Crystal & Space group & Method & Result \\
\hline
Gd3Sc3TeO12 & R3, no. 146 & r2SCAN & unit-cell volume (hexagonal axes) 727.1 Å³; number of atoms in the cell 57; volume per atom 12.76 Å³ \\
PbGe3Se4 & R3m & vdW-DF3-opt2 & unit cell volume (hexagonal axes) 585.6 Å³; number of atoms in the cell 24 \\
TiNbWRu3 & P4mm & PBEsol & unit cell volume 88.39 Å³; number of atoms in the cell 6 \\
NbVOF5 & P1, no. 1 & r2SCAN+U & unit-cell volume 105.5 Å³; number of formula units Z 1 \\
Hf5Ni & P4/mmm & r2SCAN & unit-cell volume 120.4 Å³; number of formula units Z 1; volume per atom 20.07 Å³ \\
calcium carbide & I4/mmm, no. 139 & HSEsol & unit cell volume 93.18 Å³; number of atoms in the cell 6 \\
Fe2Pt & R32, no. 155 & PBEsol & volume of the conventional unit cell (hexagonal axes, 18 atoms) 233.3 Å³; volume per atom 12.96 Å³ \\
Sc2CS & R-3m, no. 166 & r2SCAN & unit cell volume (hexagonal axes) 183.0 Å³; number of formula units Z 3 \\
SiSn & P3m1 & LDA & volume of the unit cell 205.9 Å³; number of atoms in the cell 8; volume per atom 25.74 Å³ \\
HgCd4Ga2Se8 & I-4m2, no. 119 & r2SCAN+rVV10 & unit cell volume (30 atoms) 810.6 Å³ \\
Cd4Te2SeS & R3m, no. 160 & r2SCAN+rVV10 & volume of the unit cell (hexagonal axes) 731.8 Å³; number of formula units Z 3 \\
CaHfO2S & P4/mmm, no. 123 & SevenNet-l3i5 (machine-learned potential) & conventional cell volume 86.05 Å³; number of atoms in the cell 5 \\